According to r2SCAN, Ba4TiIr3O12 (space group R-3m) has a zz component of the Ti electric-field-gradient tensor in its principal axis system of 1.22 ×10²¹ V/m², a (V<sub>xx</sub> − V<sub>yy</sub>)/V<sub>zz</sub> at the Ti site of 0.00, a Ti quadrupolar coupling constant C<sub>Q</sub> (absolute value) of 7.28 MHz and a maximum titanium nuclear quadrupole resonance (NQR) frequency of 1.56 MHz. At the r2SCAN level, Al<sub>4</sub>CaW<sub>2</sub> (space group I4/mmm) shows a zz component of the Ca electric-field-gradient tensor in its principal axis system of 0.51 ×10²¹ V/m², a (V<sub>xx</sub> − V<sub>yy</sub>)/V<sub>zz</sub> at the Ca site of 0.00, a Ca quadrupolar coupling constant C<sub>Q</sub> (absolute value) of 0.508 MHz, a maximum calcium nuclear quadrupole resonance (NQR) frequency of 0.109 MHz, a zz component of the W electric-field-gradient tensor in its principal axis system of -32.3 ×10²¹ V/m² and a (V<sub>xx</sub> − V<sub>yy</sub>)/V<sub>zz</sub> at the W site of 0.00. According to r2SCAN+rVV10, CsP<sub>2</sub>ScSe<sub>7</sub> (space group C2) has a zz component of the Cs electric-field-gradient tensor in its principal axis system of 5.64 ×10²¹ V/m², a (V<sub>xx</sub> − V<sub>yy</sub>)/V<sub>zz</sub> at the Cs site of 0.67, a Cs quadrupolar coupling constant C<sub>Q</sub> (absolute value) of 0.468 MHz, a maximum cesium nuclear quadrupole resonance (NQR) frequency of 0.095 MHz, a zz component of the Sc electric-field-gradient tensor in its principal axis system of -1.16 ×10²¹ V/m² and a (V<sub>xx</sub> − V<sub>yy</sub>)/V<sub>zz</sub> at the Sc site of 0.65. According to r2SCAN+rVV10, AuCuP<sub>2</sub>Rb<sub>4</sub> (space group C2/m) has a zz component of the Rb electric-field-gradient tensor in its principal axis system of -3.49 ×10²¹ V/m², a (V<sub>xx</sub> − V<sub>yy</sub>)/V<sub>zz</sub> at the Rb site of 0.49, a Rb quadrupolar coupling constant C<sub>Q</sub> (absolute value) of 11.3 MHz, a maximum rubidium nuclear quadrupole resonance (NQR) frequency of 5.85 MHz, a zz component of the Cu electric-field-gradient tensor in its principal axis system of -9.84 ×10²¹ V/m² and a (V<sub>xx</sub> − V<sub>yy</sub>)/V<sub>zz</sub> at the Cu site of 0.01. According to r2SCAN, Cu<sub>3</sub>La<sub>2</sub>Si<sub>5</sub> (space group Ibam) has a zz component of the La electric-field-gradient tensor in its principal axis system of 4.14 ×10²¹ V/m², a (V<sub>xx</sub> − V<sub>yy</sub>)/V<sub>zz</sub> at the La site of 0.40, a La quadrupolar coupling constant C<sub>Q</sub> (absolute value) of 20.6 MHz and a maximum lanthanum nuclear quadrupole resonance (NQR) frequency of 4.34 MHz. At the r2SCAN+rVV10 level, C13H19Cl2NO (space group P-1) shows a zz component of the O electric-field-gradient tensor in its principal axis system of -17.3 ×10²¹ V/m², a (V<sub>xx</sub> − V<sub>yy</sub>)/V<sub>zz</sub> at the O site of 0.28, an O quadrupolar coupling constant C<sub>Q</sub> (absolute value) of 10.7 MHz, a maximum oxygen nuclear quadrupole resonance (NQR) frequency of 3.15 MHz, a zz component of the N electric-field-gradient tensor in its principal axis system of 2.80 ×10²¹ V/m² and a (V<sub>xx</sub> − V<sub>yy</sub>)/V<sub>zz</sub> at the N site of 0.81. According to r2SCAN, HfMnAu4 (space group C2/m) has a zz component of the Hf electric-field-gradient tensor in its principal axis system of 6.09 ×10²¹ V/m², a Hf quadrupolar coupling constant C<sub>Q</sub> (absolute value) of 496 MHz, a maximum hafnium nuclear quadrupole resonance (NQR) frequency of 106 MHz, a zz component of the Mn electric-field-gradient tensor in its principal axis system of 0.74 ×10²¹ V/m² and a (V<sub>xx</sub> − V<sub>yy</sub>)/V<sub>zz</sub> at the Mn site of 0.86. According to r2SCAN+rVV10, Br<sub>4</sub>Cs<sub>2</sub>F<sub>2</sub>Nb (space group C2/m) has a zz component of the Cs electric-field-gradient tensor in its principal axis system of -1.88 ×10²¹ V/m², a (V<sub>xx</sub> − V<sub>yy</sub>)/V<sub>zz</sub> at the Cs site of 0.70, a Cs quadrupolar coupling constant C<sub>Q</sub> (absolute value) of 0.156 MHz, a maximum cesium nuclear quadrupole resonance (NQR) frequency of 0.032 MHz, a zz component of the Nb electric-field-gradient tensor in its principal axis system of -5.44 ×10²¹ V/m² and a (V<sub>xx</sub> − V<sub>yy</sub>)/V<sub>zz</sub> at the Nb site of 0.13. At the r2SCAN level, F<sub>5</sub>RbRu (space group C2/c) shows a zz component of the Rb electric-field-gradient tensor in its principal axis system of -1.83 ×10²¹ V/m², a (V<sub>xx</sub> − V<sub>yy</sub>)/V<sub>zz</sub> at the Rb site of 0.39, a Rb quadrupolar coupling constant C<sub>Q</sub> (absolute value) of 5.90 MHz, a maximum rubidium nuclear quadrupole resonance (NQR) frequency of 3.02 MHz, a zz component of the Ru electric-field-gradient tensor in its principal axis system of -19.3 ×10²¹ V/m² and a (V<sub>xx</sub> − V<sub>yy</sub>)/V<sub>zz</sub> at the Ru site of 0.56. At the r2SCAN+rVV10 level, AsLaY (space group I4/mmm) shows a zz component of the La electric-field-gradient tensor in its principal axis system of -25.1 ×10²¹ V/m², a (V<sub>xx</sub> − V<sub>yy</sub>)/V<sub>zz</sub> at the La site of 0.35, a La quadrupolar coupling constant C<sub>Q</sub> (absolute value) of 125 MHz, a maximum lanthanum nuclear quadrupole resonance (NQR) frequency of 26.4 MHz, a zz component of the Y electric-field-gradient tensor in its principal axis system of -4.46 ×10²¹ V/m² and a (V<sub>xx</sub> − V<sub>yy</sub>)/V<sub>zz</sub> at the Y site of 0.00. At the r2SCAN+rVV10 level, Cl<sub>6</sub>Fr<sub>2</sub>KY (space group Fm-3m) shows a zz component of the Fr electric-field-gradient tensor in its principal axis system of 0.00 ×10²¹ V/m², a zz component of the K electric-field-gradient tensor in its principal axis system of 0.00 ×10²¹ V/m², a zz component of the Y electric-field-gradient tensor in its principal axis system of 0.00 ×10²¹ V/m², a zz component of the Cl electric-field-gradient tensor in its principal axis system of 2.30 ×10²¹ V/m², a (V<sub>xx</sub> − V<sub>yy</sub>)/V<sub>zz</sub> at the Cl site of 0.00 and a Cl quadrupolar coupling constant C<sub>Q</sub> (absolute value) of 4.53 MHz. According to r2SCAN, Ti3RuTe6 (space group R-3) has a zz component of the Ru electric-field-gradient tensor in its principal axis system of 0.70 ×10²¹ V/m², a (V<sub>xx</sub> − V<sub>yy</sub>)/V<sub>zz</sub> at the Ru site of 0.00, a Ru quadrupolar coupling constant C<sub>Q</sub> (absolute value) of 7.82 MHz, a maximum ruthenium nuclear quadrupole resonance (NQR) frequency of 2.35 MHz, a zz component of the Te electric-field-gradient tensor in its principal axis system of 13.7 ×10²¹ V/m² and a (V<sub>xx</sub> − V<sub>yy</sub>)/V<sub>zz</sub> at the Te site of 0.19. At the r2SCAN level, Ir7Si (space group Fm-3m) shows a zz component of the Si electric-field-gradient tensor in its principal axis system of 0.00 ×10²¹ V/m². According to r2SCAN, Ag2ZnO4 (space group I41/a) has a zz component of the O electric-field-gradient tensor in its principal axis system of -12.3 ×10²¹ V/m², a (V<sub>xx</sub> − V<sub>yy</sub>)/V<sub>zz</sub> at the O site of 0.39, an O quadrupolar coupling constant C<sub>Q</sub> (absolute value) of 7.64 MHz and a maximum oxygen nuclear quadrupole resonance (NQR) frequency of 2.23 MHz. At the r2SCAN+rVV10 level, I<sub>3</sub>OPa (space group C2/m) shows a zz component of the Pa electric-field-gradient tensor in its principal axis system of -28.1 ×10²¹ V/m², a (V<sub>xx</sub> − V<sub>yy</sub>)/V<sub>zz</sub> at the Pa site of 0.26, a zz component of the O electric-field-gradient tensor in its principal axis system of 0.32 ×10²¹ V/m², a (V<sub>xx</sub> − V<sub>yy</sub>)/V<sub>zz</sub> at the O site of 0.99, an O quadrupolar coupling constant C<sub>Q</sub> (absolute value) of 0.199 MHz and a maximum oxygen nuclear quadrupole resonance (NQR) frequency of 0.053 MHz. According to r2SCAN, MoN<sub>2</sub>Y (space group Pnma) has a zz component of the Y electric-field-gradient tensor in its principal axis system of 3.13 ×10²¹ V/m², a (V<sub>xx</sub> − V<sub>yy</sub>)/V<sub>zz</sub> at the Y site of 0.50, a zz component of the Mo electric-field-gradient tensor in its principal axis system of -9.25 ×10²¹ V/m², a (V<sub>xx</sub> − V<sub>yy</sub>)/V<sub>zz</sub> at the Mo site of 0.38, a Mo quadrupolar coupling constant C<sub>Q</sub> (absolute value) of 4.92 MHz and a maximum molybdenum nuclear quadrupole resonance (NQR) frequency of 1.44 MHz. According to r2SCAN, Y2AgIn2 (space group P4/mbm) has a zz component of the Y electric-field-gradient tensor in its principal axis system of -5.51 ×10²¹ V/m², a (V<sub>xx</sub> − V<sub>yy</sub>)/V<sub>zz</sub> at the Y site of 0.57, a zz component of the Ag electric-field-gradient tensor in its principal axis system of 3.22 ×10²¹ V/m², a (V<sub>xx</sub> − V<sub>yy</sub>)/V<sub>zz</sub> at the Ag site of 0.00, a zz component of the In electric-field-gradient tensor in its principal axis system of -14.4 ×10²¹ V/m² and a (V<sub>xx</sub> − V<sub>yy</sub>)/V<sub>zz</sub> at the In site of 0.17. At the r2SCAN level, Al<sub>6</sub>PdSi<sub>2</sub> (space group P-62m) shows a zz component of the Pd electric-field-gradient tensor in its principal axis system of 3.96 ×10²¹ V/m², a (V<sub>xx</sub> − V<sub>yy</sub>)/V<sub>zz</sub> at the Pd site of 0.00, a Pd quadrupolar coupling constant C<sub>Q</sub> (absolute value) of 63.2 MHz, a maximum palladium nuclear quadrupole resonance (NQR) frequency of 19.0 MHz, a zz component of the Si electric-field-gradient tensor in its principal axis system of 1.18 ×10²¹ V/m² and a (V<sub>xx</sub> − V<sub>yy</sub>)/V<sub>zz</sub> at the Si site of 0.00. According to r2SCAN, BaBiO<sub>6</sub>Sb (space group P-31c) has a zz component of the Ba electric-field-gradient tensor in its principal axis system of -8.50 ×10²¹ V/m², a (V<sub>xx</sub> − V<sub>yy</sub>)/V<sub>zz</sub> at the Ba site of 0.00, a Ba quadrupolar coupling constant C<sub>Q</sub> (absolute value) of 48.5 MHz, a maximum barium nuclear quadrupole resonance (NQR) frequency of 24.3 MHz, a zz component of the Bi electric-field-gradient tensor in its principal axis system of 11.9 ×10²¹ V/m² and a (V<sub>xx</sub> − V<sub>yy</sub>)/V<sub>zz</sub> at the Bi site of 0.00. According to r2SCAN, ScCm<sub>2</sub>TaO<sub>7</sub> (space group Imma) has a zz component of the Sc electric-field-gradient tensor in its principal axis system of 4.66 ×10²¹ V/m², a (V<sub>xx</sub> − V<sub>yy</sub>)/V<sub>zz</sub> at the Sc site of 0.53, a Sc quadrupolar coupling constant C<sub>Q</sub> (absolute value) of 24.8 MHz, a maximum scandium nuclear quadrupole resonance (NQR) frequency of 5.15 MHz, a zz component of the Ta electric-field-gradient tensor in its principal axis system of 28.7 ×10²¹ V/m² and a (V<sub>xx</sub> − V<sub>yy</sub>)/V<sub>zz</sub> at the Ta site of 0.31. According to r2SCAN, YbIn2P2 (space group R-3m) has a zz component of the In electric-field-gradient tensor in its principal axis system of -10.1 ×10²¹ V/m², a (V<sub>xx</sub> − V<sub>yy</sub>)/V<sub>zz</sub> at the In site of 0.00, an In quadrupolar coupling constant C<sub>Q</sub> (absolute value) of 188 MHz, a maximum indium nuclear quadrupole resonance (NQR) frequency of 31.4 MHz, a zz component of the P electric-field-gradient tensor in its principal axis system of -2.36 ×10²¹ V/m² and a (V<sub>xx</sub> − V<sub>yy</sub>)/V<sub>zz</sub> at the P site of 0.00. According to r2SCAN, SrAl2H2 (space group P-3m1) has a zz component of the Sr electric-field-gradient tensor in its principal axis system of 1.34 ×10²¹ V/m², a (V<sub>xx</sub> − V<sub>yy</sub>)/V<sub>zz</sub> at the Sr site of 0.00, a Sr quadrupolar coupling constant C<sub>Q</sub> (absolute value) of 9.92 MHz, a maximum strontium nuclear quadrupole resonance (NQR) frequency of 1.65 MHz, a zz component of the Al electric-field-gradient tensor in its principal axis system of 1.87 ×10²¹ V/m² and a (V<sub>xx</sub> − V<sub>yy</sub>)/V<sub>zz</sub> at the Al site of 0.00. According to r2SCAN, AlBiO<sub>6</sub>Ta (space group P312) has a zz component of the O electric-field-gradient tensor in its principal axis system of 7.51 ×10²¹ V/m², a (V<sub>xx</sub> − V<sub>yy</sub>)/V<sub>zz</sub> at the O site of 0.47, an O quadrupolar coupling constant C<sub>Q</sub> (absolute value) of 4.65 MHz and a maximum oxygen nuclear quadrupole resonance (NQR) frequency of 1.34 MHz. According to r2SCAN+U+rVV10, Br<sub>8</sub>MnNaPb<sub>2</sub> (space group P2/m) has a zz component of the Mn electric-field-gradient tensor in its principal axis system of 0.96 ×10²¹ V/m², a (V<sub>xx</sub> − V<sub>yy</sub>)/V<sub>zz</sub> at the Mn site of 0.33, a Mn quadrupolar coupling constant C<sub>Q</sub> (absolute value) of 7.69 MHz and a maximum manganese nuclear quadrupole resonance (NQR) frequency of 2.26 MHz. According to r2SCAN, C<sub>3</sub>Ga<sub>3</sub>Hf<sub>2</sub>Ti<sub>4</sub> (space group C2/c) has a zz component of the Hf electric-field-gradient tensor in its principal axis system of 11.2 ×10²¹ V/m², a (V<sub>xx</sub> − V<sub>yy</sub>)/V<sub>zz</sub> at the Hf site of 0.01, a Hf quadrupolar coupling constant C<sub>Q</sub> (absolute value) of 916 MHz and a maximum hafnium nuclear quadrupole resonance (NQR) frequency of 196 MHz. According to r2SCAN+rVV10, Ba<sub>2</sub>InScTe<sub>5</sub> (space group Cmc2<sub>1</sub>) has a zz component of the Sc electric-field-gradient tensor in its principal axis system of 0.88 ×10²¹ V/m², a (V<sub>xx</sub> − V<sub>yy</sub>)/V<sub>zz</sub> at the Sc site of 0.36, a Sc quadrupolar coupling constant C<sub>Q</sub> (absolute value) of 4.69 MHz, a maximum scandium nuclear quadrupole resonance (NQR) frequency of 0.992 MHz, a zz component of the In electric-field-gradient tensor in its principal axis system of 8.62 ×10²¹ V/m² and a (V<sub>xx</sub> − V<sub>yy</sub>)/V<sub>zz</sub> at the In site of 0.86. According to r2SCAN+U, C<sub>2</sub>CoNaO<sub>6</sub> (space group R-3) has a zz component of the Na electric-field-gradient tensor in its principal axis system of -1.07 ×10²¹ V/m², a (V<sub>xx</sub> − V<sub>yy</sub>)/V<sub>zz</sub> at the Na site of 0.00, a Na quadrupolar coupling constant C<sub>Q</sub> (absolute value) of 2.68 MHz, a maximum sodium nuclear quadrupole resonance (NQR) frequency of 1.34 MHz, a zz component of the Co electric-field-gradient tensor in its principal axis system of -1.02 ×10²¹ V/m² and a (V<sub>xx</sub> − V<sub>yy</sub>)/V<sub>zz</sub> at the Co site of 0.00. According to r2SCAN, LaMnZr2N4 (space group Cmcm) has a zz component of the La electric-field-gradient tensor in its principal axis system of -9.56 ×10²¹ V/m², a (V<sub>xx</sub> − V<sub>yy</sub>)/V<sub>zz</sub> at the La site of 0.64, a La quadrupolar coupling constant C<sub>Q</sub> (absolute value) of 47.6 MHz, a maximum lanthanum nuclear quadrupole resonance (NQR) frequency of 9.76 MHz, a zz component of the Mn electric-field-gradient tensor in its principal axis system of -1.56 ×10²¹ V/m² and a (V<sub>xx</sub> − V<sub>yy</sub>)/V<sub>zz</sub> at the Mn site of 0.38. At the r2SCAN+rVV10 level, Mo<sub>2</sub>Se<sub>2</sub>Te<sub>4</sub>W (space group P3m1) shows a zz component of the W electric-field-gradient tensor in its principal axis system of -16.4 ×10²¹ V/m² and a (V<sub>xx</sub> − V<sub>yy</sub>)/V<sub>zz</sub> at the W site of 0.00. At the r2SCAN level, CrRuV<sub>6</sub> (space group Pm-3) shows a zz component of the V electric-field-gradient tensor in its principal axis system of 4.38 ×10²¹ V/m², a (V<sub>xx</sub> − V<sub>yy</sub>)/V<sub>zz</sub> at the V site of 0.20, a V quadrupolar coupling constant C<sub>Q</sub> (absolute value) of 5.50 MHz, a maximum vanadium nuclear quadrupole resonance (NQR) frequency of 1.17 MHz, a zz component of the Cr electric-field-gradient tensor in its principal axis system of 0.15 ×10²¹ V/m² and a (V<sub>xx</sub> − V<sub>yy</sub>)/V<sub>zz</sub> at the Cr site of 0.17. At the r2SCAN level, As<sub>4</sub>HfSc<sub>2</sub>Ti (space group P2/m) shows a zz component of the Hf electric-field-gradient tensor in its principal axis system of -2.94 ×10²¹ V/m², a (V<sub>xx</sub> − V<sub>yy</sub>)/V<sub>zz</sub> at the Hf site of 0.09, a Hf quadrupolar coupling constant C<sub>Q</sub> (absolute value) of 240 MHz, a maximum hafnium nuclear quadrupole resonance (NQR) frequency of 51.3 MHz, a zz component of the Ti electric-field-gradient tensor in its principal axis system of 1.47 ×10²¹ V/m² and a (V<sub>xx</sub> − V<sub>yy</sub>)/V<sub>zz</sub> at the Ti site of 0.65. At the r2SCAN level, AuPt<sub>2</sub>Zn (space group P4/mmm) shows a zz component of the Zn electric-field-gradient tensor in its principal axis system of -2.12 ×10²¹ V/m², a (V<sub>xx</sub> − V<sub>yy</sub>)/V<sub>zz</sub> at the Zn site of 0.00, a Zn quadrupolar coupling constant C<sub>Q</sub> (absolute value) of 6.26 MHz and a maximum zinc nuclear quadrupole resonance (NQR) frequency of 1.88 MHz.